crystal; space group; system; method; remark; highest phonon wavenumber at q = 0 (without LO–TO splitting) [1/cm]
RbAg3Te2; P-3m1; under biaxial strain of +1.6% in the (0001) plane, other dimensions fixed; r²SCAN+D4; without LO-TO splitting; 222
ordered MoSe0.5Te1.5; Pm; -1.5% [100] uniaxial strain; rVV10; without LO-TO splitting; 293
CdCoSe2; P-4m2; -; rVV10; "not the ground state; without LO-TO splitting"; 192
HfPt2S2Se4; P3m1; -; rVV10; without LO-TO splitting; 299
AuIn3As2S2; P-4m2; -; DFT (PBEsol); without LO-TO splitting; 284
NaGaAs; C2/m; at 6 GPa; DFT (PBEsol); without LO-TO splitting; 284
ordered Ga0.2In0.8As0.6Sb0.4; R3m; -; PET-OMat-S (machine-learned potential); without LO-TO splitting; 230
strontium metasilicate (SrSiO3); Pm-3m; -; MACE-MPA-0 (machine-learned potential); without LO-TO splitting; 594